TiMo₂AlC₂ MAX phase by DFT (r2SCAN) -> SC gap 0.53 meV, relative width of the superconducting gap distribution 25 %, London penetration depth λ_L 74 nm, superconducting coherence length 81 nm, phonon-enhanced Sommerfeld coefficient 11 mJ/(K² mol of formula units), density of states at the Fermi level for both spins 0.50 per eV per atom
YRhZn (Pnma) by DFT (r2SCAN) -> SC gap 0.036 meV, London penetration depth λ_L 59 nm, superconducting coherence length 1900 nm, phonon-enhanced Sommerfeld coefficient 5.0 mJ/(K² mol of formula units), density of states at the Fermi level for both spins 0.50 per eV per atom, ħω_p 3.9 eV